Simulation summary

rhombohedral Ce₃Na₄PaSe₈ (space group R3̄m) by r2SCAN+rVV10 => NN Pa–Se separation 2.92 Å, NN Ce–Se separation 2.98 Å, NN Na–Se separation 3.02 Å
monoclinic CdHK₂Sb (space group P2₁/m) by r2SCAN+rVV10 => NN Cd–H separation 1.92 Å, NN Cd–Sb separation 2.88 Å, NN K–H separation 2.97 Å
orthorhombic B₂NbNi (space group Pnma) by DFT (r2SCAN) => nearest-neighbour spacing d(B–B) 1.74 Å, NN Ni–B separation 2.05 Å, NN Nb–B separation 2.42 Å
tetragonal PdRh₈ (space group I4/mmm) by DFT (r2SCAN) => nearest-neighbour spacing d(Rh–Rh) 2.65 Å, NN Rh–Pd separation 2.72 Å
tetragonal GeMoRu₂ (space group P4/mmm) by DFT (r2SCAN) => NN Ru–Ge separation 2.55 Å, NN Ru–Mo separation 2.74 Å
cubic GaRu₂Sc (space group Fm3̄m) by DFT (r2SCAN) => NN Ru–Ga separation 2.68 Å, NN Sc–Ru separation 2.68 Å
tetragonal Ga₂NiPdSr (space group I4̄m2) by DFT (r2SCAN) => NN Ni–Ga separation 2.45 Å, NN Pd–Ga separation 2.45 Å, NN Sr–Ga separation 3.36 Å
MgAg5Ga2 (space group I4/mmm) by DFT (r2SCAN) => nearest-neighbour spacing d(Ag–Ag) 2.86 Å, NN Ag–Ga separation 2.86 Å, NN Mg–Ag separation 2.86 Å
cubic EuNiO₆SrW (space group F4̄3m) by r2SCAN+U => NN W–O separation 1.91 Å, NN Ni–O separation 2.03 Å, NN Eu–O separation 2.79 Å, NN Sr–O separation 2.79 Å
monoclinic AgAlF₆K (space group C2) by DFT (r2SCAN) => NN Al–F separation 1.76 Å, NN Ag–F separation 2.13 Å, NN K–F separation 2.61 Å
monoclinic Na₂Se₄TiU (space group P2/m) by DFT (r2SCAN) => NN Ti–Se separation 2.73 Å, NN U–Se separation 2.83 Å, NN Na–Se separation 2.93 Å
triclinic C₁₄H₁₃Cl₂NO₄ (space group P1̄) by r2SCAN+rVV10 => NN C–Cl separation 1.74 Å
orthorhombic Al₂Te₂Y₇ (space group Imm2) by DFT (r2SCAN) => NN Y–Al separation 2.97 Å, NN Y–Te separation 3.08 Å
tetragonal Rh₅SiZn₄ (space group P4/mmm) by DFT (r2SCAN) => NN Rh–Si separation 2.50 Å, NN Rh–Zn separation 2.55 Å
tetragonal Ag₂Y₃Zr (space group P4/mmm) by DFT (r2SCAN) => NN Y–Ag separation 3.13 Å, NN Y–Zr separation 3.38 Å
TlAgPbCl4 (space group P21/m) by r2SCAN+rVV10 => NN Ag–Cl separation 2.45 Å, NN Pb–Cl separation 2.86 Å, NN Tl–Cl separation 3.00 Å
monoclinic Cu₂Ga₅La₅ (space group C2/m) by DFT (r2SCAN) => NN Cu–Ga separation 2.52 Å, nearest-neighbour spacing d(Ga–Ga) 2.61 Å, NN La–Cu separation 3.13 Å, NN La–Ga separation 3.15 Å
tetragonal AlCo₄GaMn₂ (space group P4/mmm) by DFT (r2SCAN) => NN Co–Al separation 2.45 Å, NN Mn–Co separation 2.45 Å, NN Co–Ga separation 2.46 Å
orthorhombic Au₂P₂Pb (space group Cmcm) by DFT (r2SCAN) => nearest-neighbour spacing d(P–P) 2.21 Å, NN Au–P separation 2.34 Å, NN Au–Pb separation 2.89 Å
monoclinic Br₆Cu₂K₂Pd (space group C2/m) by r2SCAN+rVV10 => NN Cu–Br separation 2.33 Å, NN Pd–Br separation 2.45 Å, NN K–Br separation 3.27 Å
monoclinic Cl₈K₂SnTi (space group P2/m) by r2SCAN+rVV10 => NN Ti–Cl separation 2.33 Å, NN Sn–Cl separation 2.66 Å, NN K–Cl separation 2.97 Å
cubic MnRu₂W (space group Fm3̄m) by DFT (r2SCAN) => NN Mn–Ru separation 2.65 Å, NN W–Ru separation 2.65 Å
UIrGa5 (space group P4/mmm) by DFT (r2SCAN) => NN Ir–Ga separation 2.54 Å, nearest-neighbour spacing d(Ga–Ga) 2.69 Å, NN U–Ga separation 2.97 Å
SrIn8 (space group I4/mmm) by DFT (r2SCAN) => nearest-neighbour spacing d(In–In) 3.13 Å, NN Sr–In separation 3.47 Å